Formula & Space group & Functional & Total magnetic moment [μB per formula unit] \\
\hline
Cu2 Ni1 Pd3 & P4/mmm & DFT-PBEsol & 1.34 \\
F3 Nb2 S4 Si1 & Cm & vdW-DF3-opt2 & 0.00 \\
Hf1 La1 Rh2 & Cmcm & r2SCAN+rVV10 & 0.00 \\
Fe1 O6 Sr2 Tc1 & C2/m & DFT (r2SCAN) & 1.0 \\